formula	symmetry	system	functional	remark	result
Ga2Al2BAs5	R3m	-	PET-OMat-S (machine-learned potential)	-	lowest optical-branch frequency at the BZ center (negative for an imaginary mode) 44.65 cm^-1; average κ_L at 300 K 13.42 W/(m K); phonon thermal conductivity perpendicular to the c-axis at 300 K 14.78 W/(m K); lattice contribution to the c-axis thermal conductivity at 300 K 10.70 W/(m K); mean phonon thermal conductivity κ_ph at 300 K, excluding phonon-isotope scattering 13.54 W/(m K)
InRhMn2	F-43m	-	r2SCAN meta-GGA	not the ground state	lowest optical-branch frequency at the BZ center (negative for an imaginary mode) 141.5 cm^-1
K2NaCuF6	Fm-3m	-	HISS	-	lowest optical-branch frequency at the BZ center (negative for an imaginary mode) 21.24 cm^-1
ZrSc2CuO	P4/mmm	-	HSE06 hybrid DFT	-	lowest optical-branch frequency at the BZ center (negative for an imaginary mode) 106.3 cm^-1
rhombohedral BN	-	-	rev-vdW-DF2	-	lowest optical-branch frequency at the BZ center (negative for an imaginary mode) 742.3 cm^-1
wurtzite MgSe	P63mc	under biaxial strain of +3.6% in the (11-20) plane	GGA-PBEsol	-	lowest optical-branch frequency at the BZ center (negative for an imaginary mode) 53.76 cm^-1; average κ_L at 300 K 17.85 W/(m K); phonon thermal conductivity perpendicular to the c-axis at 300 K 17.37 W/(m K); lattice contribution to the c-axis thermal conductivity at 300 K 18.81 W/(m K); mean phonon thermal conductivity κ_ph at 300 K, excluding phonon-isotope scattering 19.22 W/(m K)
AlInMgO4	Imma	-	MACE-MPA-0 (machine-learned potential)	-	lowest optical-branch frequency at the BZ center (negative for an imaginary mode) 100.7 cm^-1
Ga6Hf10N	P-31m	-	GGA-PBEsol	-	lowest optical-branch frequency at the BZ center (negative for an imaginary mode) 34.90 cm^-1
FeCr2S4	C2/m	-	GGA-PBEsol	-	lowest optical-branch frequency at the BZ center (negative for an imaginary mode) 121.7 cm^-1
CuO	P42/mmc	-	HSE06 hybrid DFT	-	lowest optical-branch frequency at the BZ center (negative for an imaginary mode) 177.2 cm^-1
Al2Mo3V3C4	P-3m1	-	GGA-PBEsol	-	lowest optical-branch frequency at the BZ center (negative for an imaginary mode) 69.05 cm^-1
ZrBi2CaO6	R3	at a pressure of 1.5 GPa	GGA-PBEsol	-	lowest optical-branch frequency at the BZ center (negative for an imaginary mode) 81.00 cm^-1; ε_∞ (isotropic average) 5.788; static refractive index n(0) averaged over directions 2.406; birefringence (n_e − n_o) -0.083